DFT results

Ir4InB4 (P42/n) by r2SCAN → L* 74, redness (a*) 0.00, CIELAB b* 0.00, C*ab 0.00
Nb₂S₃ (Pnma, orthorhombic), (100) slab by r2SCAN → surface energy 0.06 J m-2
Cu₇AgP₁₆ (P1, triclinic), temperature: 300 by derived from AMSET without the carriers' screening of phonons (r2SCAN's bands fitted to HSE06's, with spin-orbit coupling), and from the phonons' Boltzmann equation (r2SCAN) → dimensionless figure of merit at 600 K, optimized over hole concentration, with the phonon thermal conductivity scaled from 300 K 3.55
Hf₃TeSe₅ (P31m, trigonal) by r2SCAN+rVV10 → ΔHf -1.44 eV per atom